compound; symmetry; theory; cell volume [Å³]; number of formula units Z
Sn2In3; C2/m; DFT (PBE); 274.4; 2